First-principles data

Ca$_{3}$VN$_{3}$ (space group Cmcm) was studied in HSE06, where its electronic permittivity equals 6.32, its refractive index equals 2.51, its birefringence equals 0.614, its reflectance below the gap equals 0.186 and its electronic polarisability equals 16.9 Å³ per formula unit.

Within r2SCAN+rVV10, a VS$_{2}$ contact to monolayer phosphorene is found to have a unrelaxed work of separation of 0.346 J/m², a spacing of 3.25 Å, a work function of the contact of 5.67 eV and a change of vacuum level on adding the sheet of -0.435 eV.

Cadmium incorporated on the silicon sublattice in SiC$_{2}$N$_{4}$ (space group Pn$\bar{3}$m) (site fraction 1/4) was studied in mBEEF (remark: doubtful: it includes the strain energy of another functional's geometry), where its substitution energy equals 6.05 eV.

CsV(SO$_{4}$)$_{2}$ (space group P$\bar{3}$) (T = 600 K) was studied in r2SCAN+U, where its median speed (heat carriers along the worst direction) equals 1.8 km/s.

L10 MnPd (space group P4/mmm) (-0.75% uniaxial strain along [110]) was studied in TM, where its calculated band gap equals 0.00 eV.

Within r2SCAN, Y2PdSn4 (space group Amm2) is found to have a states at the Fermi level of 0.30 per eV per atom.

A vacancy on the sulfur sublattice in Ga$_{2}$SiS (space group I$\bar{4}$2d) (at the defect's most favorable μ limit) was studied in r2SCAN with HSE06 band edges (remark: further charges may be stable), where its formation energy with Fermi level in mid gap equals 1.85 eV.

HfTiO$_{4}$ (space group I$\bar{4}$m2) was studied in HSE06, where its calculated band gap equals 3.77 eV. In experiments on HfTiO4 (orthorhombic, Pbcn), the optical gap is 3.42 eV (film, as deposited, indirect allowed transition, XPS Hf:Ti 0.48:0.52, optical absorption).

SrMoSbO6 (space group P-31c) was studied in r2SCAN+U, where its isochoric specific heat at 298 K equals 0.425 J/(g K).

Within r2SCAN+rVV10, Ba$_{3}$Pd$_{2}$Bi$_{4}$ (space group C2/m) is found to have a mean Bader charge (Ba) of 1.21 e, a mean Bader charge (Pd) of -0.57 e and a mean Bader charge (Bi) of -0.63 e.

Within r2SCAN, Y$_{4}$Ni$_{13}$C$_{4}$ (space group Cmmm) is found to have a formation energy of -0.34 eV per atom.

CrAu$_{8}$Zn$_{2}$ (space group C2/m) was studied in r2SCAN, where its states at the Fermi level equals 0.30 per eV per atom.

Within r2SCAN+rVV10, a-Al$_{21.1}$Si$_{17.3}$O$_{52.4}$N$_{9.2}$ (remark: a learned potential made the glass) is found to have a density of 2.805 g/cm³, a Young's modulus of 128 GPa, a mean coordination of the cations of 4.20, a mean bond length of 1.747 Å and a formation energy of -2.75 eV/atom.

A (011)-oriented surface of SrAg$_{2}$ (space group Imma) (SrAg-terminated, with Ag beneath) was studied in r2SCAN, where its surface energy equals 0.60 J/m².

C8H5Br3FNO (space group P-1) was studied in r2SCAN+SOC, where its valence spin splitting equals 0.00 meV, its valence spin splitting coefficient α equals 0.00 eV Å, its conduction spin splitting equals 0.00 meV and its conduction spin splitting coefficient α equals 0.00 eV Å.

a NbO$_{2}$(100) [I4$_{1}$/a]/TiO$_{2}$(100) [P4$_{2}$/mnm] stack was studied in r2SCAN+rVV10 with HSE06 band edges, where its valence offset (film less substrate) equals 2.06 eV and its conduction offset (film less substrate) equals 0.199 eV.

Within PBEsol, HfPtGe (space group Pnma) is found to have a volume of 16.5 Å³ per atom.

Within r2SCAN, a (11$\bar{2}$0)-oriented surface of Ca$_{2}$SnTe$_{3}$ (space group P$\bar{3}$m1) (4.5 Å slab) is found to have a surface energy of 0.37 J/m².

Within PBE0, Mg on Hf's site next to Sc on Hf's site in monoclinic HfO2 (space group P21/c) (remark: the host may rearrange around Mg_Hf–Sc_Hf(+2); the host may rearrange around Mg_Hf–Sc_Hf(+1)) is found to have a transition level above valence band (+2/+1) of 0.76 eV.

Within r2SCAN+rVV10 with HSE06 band edges, fluorine incorporated on the selenium sublattice in ScSbSe$_{3}$ (space group P2$_{1}$/m) (2e (0.09, 0.25, 0.83), under optimal growth conditions for forming this defect) is found to have a formation energy with Fermi level in mid gap of 1.28 eV.

Magnesium incorporated on the lithium sublattice in Li$_{2}$Ti$_{6}$O$_{13}$ (space group C2/m) (at the defect's most favorable μ limit) was studied in r2SCAN with HSE06 band edges (remark: further charges may be stable), where its formation energy with Fermi level in mid gap equals -0.76 eV.

C$_{7}$H$_{5}$CuN$_{6}$S (space group P2$_{1}$/c) was studied in r2SCAN+rVV10, where its shear modulus equals 6.8 GPa, its Young's modulus equals 18.7 GPa, its Poisson ratio equals 0.36, its density equals 2.04 g/cm³, its hydrostatic bulk modulus equals 17.3 GPa and its universal anisotropy index equals 8.3.

Within r2SCAN+rVV10, a NaCl(100) [Fm$\bar{3}$m]/Ba$_{3}$MgNb$_{2}$O$_{9}$(01$\bar{1}$1) [P$\bar{3}$m1] stack is found to have a work of separation of 1.07 J/m², a shortest distance across of 2.47 Å and an interface dipole of 0.256 eV.

Within r2SCAN, Ti$_{2}$MoRu (space group P4/mmm) is found to have an electrons per atom (filled shells, Ti 3d) of 2.8, a band centre from the Fermi level (filled shells, Ti 3d) of -1.72 eV, an electrons per atom (filled shells, Mo 4d) of 5.5, a band centre from the Fermi level (filled shells, Mo 4d) of -1.72 eV, an electrons per atom (filled shells, Ru 4d) of 7.4 and a band centre from the Fermi level (filled shells, Ru 4d) of -2.42 eV.

BaCoRhO$_{6}$ (space group P1) was studied in r2SCAN+U, where its mean phonon frequency equals 364 cm-1, its Debye temperature of the mean phonon frequency equals 697 K, its widest phonon gap equals 91 cm-1, its zero point energy equals 67.6 meV/atom and its isochoric specific heat at 298 K equals 0.428 J/(g K).

TaAu$_{4}$Ag (space group P4/mmm) was studied in GAM, where its calculated band gap equals 0.00 eV.

Within r2SCAN, Cu3SbSe4 (space group I-42m) is found to have an absorption of a small sphere in water (400 to 700 nm) of 13 μm²/μm³ and an absorption of a small sphere in water (700 to 1350 nm) of 8.4 μm²/μm³.

Within r2SCAN, LiGa(PO$_{4}$)F (space group P$\bar{1}$) is found to have a mean electron effective mass of 0.53 electron masses.

C$_{7}$H$_{11}$MnN$_{2}$O$_{4}$P (space group P2$_{1}$) was studied in r2SCAN+rVV10, where its net magnetic moment equals 0.00 μB per atom.

Zinc incorporated on the tungsten sublattice in β-WP$_{2}$ (site fraction 1/12) was studied in PBEsol, where its density of states within about 0.4 eV of the Fermi level equals 0.223 states/eV per atom.

Within r2SCAN, a (012)-oriented surface of LaNbN$_{2}$ (space group Pnma) is found to have a surface energy of 1.47 J/m².

SrY2S4 (space group Fd-3m) was studied in r2SCAN+rVV10, where its calculated least direct gap equals 2.97 eV. Experimentally, SrY2S4 (orthorhombic, Pnma) has a band gap of 3.1 eV.